Calculated properties

Fe4Rh5Au (P4/mmm) by r2SCAN + spin-orbit coupling -> spin magnetisation 1.55 T
CoNiZnAl (F-43m) by r2SCAN -> mean Bader basin volume (Co) 14.6 Å³, mean Bader basin volume (Ni) 14.8 Å³, mean Bader basin volume (Zn) 11.2 Å³, mean Bader basin volume (Al) 6.0 Å³
CoSbS (P21/c) by PET-OMat-S (machine-learned potential) -> energy of formation -0.4 eV per atom
K2AgGaF6 (Fm-3m) by r2SCAN -> field gradient Vzz (K) 0.00 ×10²¹ V/m², field gradient Vzz (Ag) 0.00 ×10²¹ V/m², field gradient Vzz (Ga) 0.00 ×10²¹ V/m², field gradient Vzz (F) 9.66 ×10²¹ V/m², field gradient's asymmetry (F) 0.00
NbCuSn (Pnma) by r2SCAN -> plasma frequency 1.88 eV, rms Fermi velocity 4.77 ×10⁵ m/s, resistivity times mean free path 69.4 ×10⁻¹⁶ Ω m², lowest plasma frequency 1.77 eV, highest plasma frequency 2.04 eV, resistivity times mean free path along best axis 61.6 ×10⁻¹⁶ Ω m²
W2Mo3S4Se6 (Cm), isolated sheet, 1 layer thick by rVV10 -> cleavage energy 0.5 J/m²
PdAuF6 (P21/c) by r2SCAN -> elastic constant (C46) -7.5 GPa
Ni3Sn2Sb (Immm), (001) surface by the study of adsorption in HSE06+D4 (starting from r2SCAN's structures) (remark: on one of two sides that nearly tie) -> adsorption energy of H by HSE06+D4 -0.30 eV, adsorption energy of H less that of S by HSE06+D4 1.04 eV
Sr2Zn3Al5 (Ibam) by r2SCAN -> absorption of a small sphere in water (400 to 700 nm) 13 μm²/μm³, absorption of a small sphere in water (700 to 1350 nm) 6.7 μm²/μm³
CoSi26C27(110) surface (F-43m) by r2SCAN -> surface energy 3.1 J/m²
Sr2Pd2Cu (Immm) by r2SCAN -> calculated band gap 0.0 eV
LiGaSnSe4 (Aem2) by AK13 -> calculated band gap 1.9 eV
CuSe (P63mc) by r2SCAN -> electrons per atom (filled shells, Cu 3d) 9.6, band centre from the Fermi level (filled shells, Cu 3d) -2.62 eV, electrons per atom (filled shells, Se 4p) 4.7, band centre from the Fermi level (filled shells, Se 4p) -3.16 eV
melt-quenched amorphous InGaZnO4, As at the Ga position (As(Ga)), averaged over sites, E_F = E_VBM, μ_As from black As, μ_Ga from α-Ga by r2SCAN (remark: the same calculation in HSE06 failed its lab check; a learned potential made the glass) -> formation energy (charge +2) -0.44 eV, formation energy (charge +1) 1.54 eV, formation energy (charge 0) 2.38 eV
Sr2Zn3In (Fmmm) by r2SCAN -> interband ε2 (3 eV) 5.7, interband ε2 (5 eV) 3.7
MgMn2S4 (P2/m) by r2SCAN -> largest spin moment within a sphere 3.64 μB
MnCl2·2H2O (C2/m) by HSE06 -> calculated least direct gap 5.37 eV
ZnSn4Sb5 (R3m) by r2SCAN+rVV10 -> mean Bader charge (Zn) 0.30 e, mean Bader charge (Sn) 0.33 e, mean Bader charge (Sb) -0.32 e
CaMgAl2O5 (Cm) by r2SCAN -> mean electron mass 0.41 electron masses
In0.65Sc0.35TaO4 (P2/c), randomly mixed alloy by HSE06 -> calculated band gap with spin-orbit coupling 5.42 eV, calculated least direct gap 5.72 eV, calculated gap bowing 0.69 eV
Ta2NiIrPt2Zn2 (C222), under biaxial strain of +0.8% in the (001) plane by SOGGA -> volume 14 Å³ per atom
K3Li2ZnF8 (C2/m) by r2SCAN -> energy above hull 43 meV/atom, cohesive energy 3.76 eV/atom, density 2.89 g/cm³
Pt7Ge3Si (P-6m2) by PBEsol -> volume 16 Å³ per atom
P21/c PrCuS2(001) on F-43m BAs(110) by r2SCAN+rVV10 -> work of separation 0.958 J/m², shortest distance across 1.90 Å, interface dipole -0.154 eV
NaCuZrSe2S (Cmcm) by r2SCAN -> mean Bader charge (Na) 0.88 e, mean Bader charge (Cu) 0.37 e, mean Bader charge (Zr) 2.06 e, mean Bader charge (Se) -1.07 e, mean Bader charge (S) -1.17 e
Cu3Pt3S8 (R-3m) by r2SCAN -> largest atomic moment 0.31 μB, magnetisation 0.00 T, size of the spin polarisation at Fermi level 0.00 %, lead of parallel spins over the best other order -10 meV per magnetic atom
NiTeS, Va_Ni^{0} defect in a sheet, pure-element reservoirs, 36-atom supercell by GAM (remark: doubtful: it includes the strain energy of another functional's geometry) -> defect formation energy -0.6 eV
TiAuGa (F-43m) by r2SCAN (remark: signs depend on the cell's orientation) -> second-harmonic coefficient (d14) -11.7 pm/V
Sc2PdZn (P4/mmm) by r2SCAN -> absorption of a small sphere in water (400 to 700 nm) 25 μm²/μm³, absorption of a small sphere in water (700 to 1350 nm) 7.1 μm²/μm³
Zr3O(11-21) surface (P6/mmm) by PBEsol (remark: perhaps lowered by a distortion) -> surface energy 1.9 J/m²
YPd2Cu (I4/mmm) by r2SCAN -> electrons per atom (filled shells, Y 4d) 2.1, band centre from the Fermi level (filled shells, Y 4d) -2.91 eV, electrons per atom (filled shells, Pd 4d) 9.3, band centre from the Fermi level (filled shells, Pd 4d) -3.12 eV, electrons per atom (filled shells, Cu 3d) 9.8, band centre from the Fermi level (filled shells, Cu 3d) -2.66 eV
BaBe2P2 (I4/mmm) by r2SCAN -> energy of formation -0.9 eV per atom